Calculations on P63mc CdS(10-10) on I-42m Ag2ZnSnS4(103) with r²SCAN+rVV10 yield an ideal work of separation of 0.58 J/m^2, a d_min (film–substrate) of 2.32 Å and an interface dipole of -0.07 eV.
With r²SCAN+rVV10, we obtain for a film of hexagonal BaNiO3 (10-10) on palmierite-type Ba3P2O8 (0001) an ideal work of separation of 0.819 J/m^2, a d_min (film–substrate) of 2.89 Å and an interface dipole of 0.104 eV.
Calculations on a film of cubic NaCl (100) on chalcopyrite AgGaTe2 (103), coincidence cell 2 with r²SCAN+rVV10 yield an ideal work of separation of 0.158 J/m^2, a d_min (film–substrate) of 2.72 Å and an interface dipole of -0.541 eV.
Calculations on a film of hexagonal Ti (10-10) on tetragonal CdAs2 (110) with r²SCAN+rVV10 (remark: this method failed a lab check: work of separation) yield an ideal work of separation of 3.07 J/m^2.
Calculations on Pm-3m NbIr3(110) on Ia-3 Gd2O3(110) with r²SCAN+rVV10 (remark: this method failed a lab check: work of separation) yield an ideal work of separation of 2.63 J/m^2.
With r²SCAN+rVV10, we obtain for Im-3m Li(110) on Cmcm NiB(010) an ideal work of separation of 2.45 J/m^2, a d_min (film–substrate) of 2.30 Å and a contact potential difference of -1.92 eV.
Calculations on a film of cubic TiW (100) [bcc (100)] on cubic SrTl (100) with r²SCAN+rVV10 yield an ideal work of separation of 2.33 J/m^2, a d_min (film–substrate) of 2.80 Å and a contact potential difference of -0.13 eV.
With r²SCAN+rVV10, we obtain for a film of orthorhombic AuSn4 (010) on cubic YPt3 (100) an ideal work of separation of 3.05 J/m^2 and a d_min (film–substrate) of 2.65 Å.
With r²SCAN+rVV10, we obtain for F-43m GaP(110) on F-43m SiC(110) an ideal work of separation of 2.42 J/m^2, a d_min (film–substrate) of 1.89 Å and an interface dipole of -0.255 eV.
Calculations on Pm-3m LaB6(111) on P42/mnm TaO2(100) with r²SCAN+rVV10 yield an ideal work of separation of 1.46 J/m^2, a d_min (film–substrate) of 1.50 Å and a contact potential difference of -0.327 eV.
With r²SCAN+rVV10, we obtain for a film of cubic ZnTe (111)B on rhombohedral Ga2O3 (0001) an ideal work of separation of 1.09 J/m^2, a d_min (film–substrate) of 1.98 Å and an interface dipole of 0.0432 eV.
Calculations on a film of trigonal MgAl2C2 (10-11) on tetragonal SnO2 (110) with r²SCAN+rVV10 yield an ideal work of separation of 1.81 J/m^2, a d_min (film–substrate) of 1.80 Å and an interface dipole of -1.60 eV.
Calculations on a film of hexagonal La (0001) on trigonal PtSe2 (0001) with r²SCAN+rVV10 yield an ideal work of separation of 2.28 J/m^2, a d_min (film–substrate) of 3.01 Å and a contact potential difference of -1.58 eV.
Calculations on a film of corundum-type Mg4Nb2O9 (0001) on hexagonal AlN (10-10) with r²SCAN+rVV10 yield an ideal work of separation of 1.99 J/m^2, a d_min (film–substrate) of 1.86 Å and an interface dipole of -2.23 eV.
Calculations on P63mc ZnO(11-20) on Fddd Ag2SO4(001), fit 2 with r²SCAN+rVV10 yield an ideal work of separation of 0.925 J/m^2, a d_min (film–substrate) of 2.09 Å and an interface dipole of -0.0910 eV.
Calculations on a film of hexagonal Nb2GaC (0001) on FeB-type ZrGe (110) with r²SCAN+rVV10 yield an ideal work of separation of 3.38 J/m^2, a d_min (film–substrate) of 2.62 Å and a contact potential difference of 1.03 eV.